First-principles data

PET-OMAD-S (machine-learned potential) run on Au2Sn (P63/mmc) finished: volume of the conventional unit cell (Z = 2) = 117.6 Å³
DFT (r2SCAN) run on ScMn2Sn2 (I4/mmm) (remark: not the ground state; doubtful) finished: volume of the conventional unit cell (10 atoms) = 213.6 Å³
DFT (r2SCAN) run on Cr3AsS7 (R3) finished: volume of the conventional unit cell (hexagonal axes) = 594.0 Å³, number of formula units Z = 3
DFT (r2SCAN) run on BaNi2In2 (C2/m) finished: volume of the conventional unit cell = 227.7 Å³, number of formula units Z = 2
r2SCAN0 run on DyAs (Fm-3m) finished: volume of the conventional unit cell (Z = 4) = 195.0 Å³
DFT (LDA) run on vacancy-ordered double perovskite Cs2SnBr6 finished: volume of the conventional unit cell (Z = 4) = 1147 Å³
GFN1-xTB (tight binding) run on Si4GeSn3 (Pmm2) finished: volume of the conventional unit cell = 205.3 Å³, number of formula units Z = 1
DFT (PBEsol) run on Hf4Ir (Ibam) finished: volume of the conventional unit cell (20 atoms) = 412.9 Å³
hybrid DFT (HSE06) run on RbCuC2 (P42/mmc) finished: volume of the conventional unit cell = 207.4 Å³, number of formula units Z = 2, volume per atom = 25.92 Å³
PW91 run on NiSb (Cmcm) finished: volume of the conventional unit cell (8 atoms) = 143.1 Å³
optB88-vdW run on Na2LiSb (F-43m) finished: volume of the conventional unit cell (Z = 4) = 368.0 Å³
DFT (r2SCAN) run on TiWO5 (Pmn21) finished: volume of the conventional unit cell = 184.7 Å³, number of formula units Z = 2